DFT results

formula, symmetry, method, result
Y2CrO6, Pnma, r2SCAN, cell volume V (36 atoms) 479.5 Å³
Co5SiP2, P4/nmm, r2SCAN+rVV10, cell volume V 868.0 Å³; number of formula units Z 10
In2AlBN4, Cm, PET-OMAD-S (machine-learned potential), cell volume V 183.5 Å³; number of formula units Z 2
orthorhombic NiGe, Pnma, MACE-MPA-0 (machine-learned potential), cell volume V (8 atoms) 109.7 Å³
TaAuAl, P-62m, PBEsol, cell volume V 149.4 Å³; number of formula units Z 3; volume per atom 16.60 Å³
Ni2HfSi, P63/mmc, PBEsol, cell volume V (8 atoms) 106.6 Å³
Sr2Ti2SbAsOF2, I4mm, r2SCAN, cell volume V 337.3 Å³; number of formula units Z 2; volume per atom 18.74 Å³
HfPdNiAl, P-6m2, PET-OMat-S (machine-learned potential), cell volume V 126.5 Å³; number of atoms in the cell 8
CaMgSb, P4/nmm, r2SCAN+rVV10, cell volume V 159.7 Å³; number of atoms in the cell 6
Ba2Ag2Cu2SeS3, Cm, r2SCAN+SOC, cell volume V 452.8 Å³; number of atoms in the cell 20
Pb3SnS4, C2/c, r2SCAN, cell volume V 836.9 Å³; number of formula units Z 4; volume per atom 26.15 Å³
CaHfSb, P4/nmm, AM05+SOC, cell volume V (6 atoms) 152.9 Å³; volume per atom 25.48 Å³
CoPd3, Pm-3m, r2SCAN, cell volume V (4 atoms) 56.96 Å³
CaFeOTe, P21/m, PET-OMat-S (machine-learned potential), cell volume V (Z = 2) 170.4 Å³
CaSn3Se4, Pm-3m, PBEsol, cell volume V (Z = 1) 209.0 Å³
Mg4TeSe3, I-42m, r2SCAN+rVV10, cell volume V (16 atoms) 443.5 Å³
BeHg4SSe4, R3m, PET-OMat-S (machine-learned potential), "cell volume V (hexagonal axes, Z = 3) 816.5 Å³"
A15 Mo3Ga, Pm-3n, r2SCAN, cell volume V 120.6 Å³; number of atoms in the cell 8
YLuSc2InN5, C2, r2SCAN, cell volume V 510.2 Å³; number of atoms in the cell 40
SrPt3Al2, P6/mmm, r2SCAN, cell volume V (6 atoms) 109.4 Å³
BeMoO4, C2221, r2SCAN, cell volume V (Z = 4) 463.7 Å³
Hf2Zr3Pt3, P63/mcm, r2SCAN, cell volume V 315.7 Å³; number of atoms in the cell 16
AgIn2S3I, Cm, r2SCAN+rVV10, cell volume V (Z = 2) 386.7 Å³
MgRu2CoC, P4/mmm, r2SCAN, cell volume V 61.01 Å³; number of formula units Z 1